According to PET-MAD-S 1.6 (machine-learned potential), Fr2Rb3KH6 (space group Cm) has a unit cell volume of 691.3 Å³ and a number of formula units Z of 2.
According to PBEsol, Lu2OS2 (space group P21/c) has a unit cell volume of 353.8 Å³ and a number of formula units Z of 4.
At the r2SCAN level, Ti2Pb (space group Cmcm) shows a volume of the unit cell of 229.1 Å³ and a number of atoms in the cell of 12.
At the r2SCAN level, Sr3Tm2Si5 (space group P21/m) shows a volume of the conventional unit cell (20 atoms) of 488.0 Å³.
At the r2SCAN+rVV10 level, galena (PbS) shows a unit cell volume of 209.8 Å³ and a number of atoms in the cell of 8.
According to GFN1-xTB (tight binding), SnGe3Si8 (space group P3m1) has a cell volume V (12 atoms) of 279.6 Å³.
At the vdW-DF-cx level, COTe (space group R3m) shows a cell volume (hexagonal axes, 9 atoms) of 248.6 Å³.
According to r2SCAN, CeCrS3 (space group Pnma) has a unit cell volume of 387.8 Å³ and a number of atoms in the cell of 20.
At the r2SCANh level, Sr22Nb10O47 (space group P1) shows a unit cell volume (Z = 1) of 1215 Å³.
At the r2SCAN level, Ni3Bi2As2 (space group P-3m1) shows a volume of the conventional unit cell of 132.4 Å³, a number of atoms in the cell of 7 and a volume per atom of 18.92 Å³.
At the r2SCAN+rVV10 level, KHSeO4 (space group P21/c) shows a conventional cell volume (28 atoms) of 400.7 Å³ and a volume per atom of 14.31 Å³.
At the r2SCAN level, Tl3Ga5C6 (space group Pm) shows a volume of the conventional unit cell of 218.9 Å³, a number of formula units Z of 1 and a volume per atom of 15.64 Å³.